DFT results

r²SCAN+rVV10 gives RbDyZnTe3 [Cmcm, orthorhombic] (remark: 4f levels left out) a calculated V(∂Eg^dir/∂V) of 0.95 eV and a bulk modulus (K) of 22.0 GPa.
DFT-r2SCAN predicts that CaBi4O9 [P2/c, monoclinic] has a calculated V(∂Eg^dir/∂V) of -0.52 eV and a bulk modulus (K) of 77.9 GPa.
DFT-r2SCAN gives InF3 [Pm-3m, cubic] a calculated V(∂Eg^dir/∂V) of -10.4 eV and a bulk modulus (K) of 97.0 GPa.
r²SCAN+U predicts that Ba2Co9O14 [R-3, rhombohedral] has a calculated V(∂Eg^dir/∂V) of -0.08 eV, a logarithmic volume derivative of the magnetic moment of 1.81 and a bulk modulus (K) of 157 GPa.
r²SCAN+rVV10 predicts that AgHgSI [Pmma] has a calculated V(∂Eg^dir/∂V) of -2.62 eV and a bulk modulus (K) of 27.6 GPa.
r²SCAN+rVV10 gives C6H6KLiO7 [P-1, triclinic] a calculated V(∂Eg^dir/∂V) of 1.33 eV and a bulk modulus (K) of 23.2 GPa.